Computed values

MgTiH$_6$ (R$\bar{3}$m, no. 166) was studied in DFT-PBE, where its formation energy equals 0.0 eV per atom. ZrNiAl (P$\bar{6}$2m, no. 189) was studied in DFT (LDA), where its formation energy equals -0.7 eV per atom. Ba$_4$ThTi$_3$O$_{12}$ (R3m, no. 160) was studied in DFT-PBEsol, where its formation energy equals -3.2 eV per atom. YHfB$_8$ (Cmmm, no. 65) was studied in DFT-r2SCAN, where its formation energy equals -0.5 eV per atom. Within DFT-PBE, alpha-trilithium nitride is found to have a formation energy of -0.4 eV per atom. Measurements on it find a formation enthalpy of -164.56 kJ/mol (298 K). PbGe$_2$S$_3$ (Cmc2$_1$, no. 36) was studied in vdW-DF3-opt2, where its formation energy equals -0.4 eV per atom. Ra$_2$Fe$_2$OSe$_2$F$_2$ (I4/mmm, no. 139) was studied in DFT-r2SCAN, where its formation energy equals -2.2 eV per atom. Within DFT-r2SCAN, Tl$_2$PbTe$_2$ (R$\bar{3}$m, no. 166) is found to have a formation energy of -0.4 eV per atom.